DFT results

Ba$_{3}$Al$_{3}$P$_{5}$ (space group R-3c, No. 167), p-type conduction | r²SCAN + spin-orbit coupling | thermoelectric power at 600 K and a carrier density of 1e+18 cm⁻³ 662 μV/K | thermoelectric power at 600 K and a carrier density of 1e+19 cm⁻³ 463 μV/K | thermoelectric power at 600 K and a carrier density of 1e+20 cm⁻³ 264 μV/K | thermoelectric power at 600 K and a carrier density of 1e+21 cm⁻³ 59 μV/K
BaBiO$_{2}$I (space group Cmcm, No. 63), p-type conduction | r²SCAN + spin-orbit coupling | thermoelectric power at 600 K and a carrier density of 1e+18 cm⁻³ 726 μV/K | thermoelectric power at 600 K and a carrier density of 1e+19 cm⁻³ 528 μV/K | thermoelectric power at 600 K and a carrier density of 1e+20 cm⁻³ 330 μV/K | thermoelectric power at 600 K and a carrier density of 1e+21 cm⁻³ 143 μV/K
ErAlGe (space group Cmcm), holes | r²SCAN + spin-orbit coupling (remark: The undoped crystal's own electrons and holes change the coefficient by 10 μV/K or more up to 10²¹ per cm³ at 300 K, up to 10²¹ at 600 K and up to 10²¹ at 900 K, and the second set's often at heavier doping and lower temperature too. Those values hang on the overlap, and on giving electrons and holes the same relaxation time. r2SCAN can close a real gap) | thermoelectric power at 600 K and a carrier density of 1e+18 cm⁻³ 11 μV/K | thermoelectric power at 600 K and a carrier density of 1e+19 cm⁻³ 11 μV/K | thermoelectric power at 600 K and a carrier density of 1e+20 cm⁻³ 11 μV/K | thermoelectric power at 600 K and a carrier density of 1e+21 cm⁻³ 11 μV/K
Sc$_{2}$WO$_{6}$ (space group P321, No. 150), p-type conduction | HSE06 + spin-orbit coupling (remark: The holes are so heavy that they may hop rather than move in bands, which the calculation assumes) | thermoelectric power at 600 K and a carrier density of 1e+18 cm⁻³ 818 μV/K | thermoelectric power at 600 K and a carrier density of 1e+19 cm⁻³ 620 μV/K | thermoelectric power at 600 K and a carrier density of 1e+20 cm⁻³ 422 μV/K | thermoelectric power at 600 K and a carrier density of 1e+21 cm⁻³ 224 μV/K
SrCd2P2 (space group P-3m1), holes | r²SCAN + spin-orbit coupling | thermoelectric power at 600 K and a carrier density of 1e+18 cm⁻³ 590 μV/K | thermoelectric power at 600 K and a carrier density of 1e+19 cm⁻³ 394 μV/K | thermoelectric power at 600 K and a carrier density of 1e+20 cm⁻³ 212 μV/K | thermoelectric power at 600 K and a carrier density of 1e+21 cm⁻³ 73 μV/K
Ca$_{3}$SeO$_{6}$ (space group R-3, No. 148), conduction electrons | r²SCAN + spin-orbit coupling | thermoelectric power at 600 K and a carrier density of 1e+18 cm⁻³ -558 μV/K | thermoelectric power at 600 K and a carrier density of 1e+19 cm⁻³ -362 μV/K | thermoelectric power at 600 K and a carrier density of 1e+20 cm⁻³ -179 μV/K | thermoelectric power at 600 K and a carrier density of 1e+21 cm⁻³ -55 μV/K
Ag$_{2}$GaBO$_{4}$ (space group I-4, No. 82), conduction electrons | r²SCAN + spin-orbit coupling (remark: The undoped crystal's own electrons and holes change the coefficient by 10 μV/K or more up to 10¹⁸ per cm³ at 900 K, and the second set's often at heavier doping and lower temperature too. Those values hang on the gap, and on giving electrons and holes the same relaxation time. r2SCAN usually makes a gap too narrow. HSE06 gives these bands a gap of 2.03 eV) | thermoelectric power at 600 K and a carrier density of 1e+18 cm⁻³ -437 μV/K | thermoelectric power at 600 K and a carrier density of 1e+19 cm⁻³ -245 μV/K | thermoelectric power at 600 K and a carrier density of 1e+20 cm⁻³ -90 μV/K
BiZrO$_{4}$ (space group P-1, No. 2), p-type conduction | HSE06 + spin-orbit coupling | thermoelectric power at 600 K and a carrier density of 1e+18 cm⁻³ 767 μV/K | thermoelectric power at 600 K and a carrier density of 1e+19 cm⁻³ 569 μV/K | thermoelectric power at 600 K and a carrier density of 1e+20 cm⁻³ 370 μV/K | thermoelectric power at 600 K and a carrier density of 1e+21 cm⁻³ 170 μV/K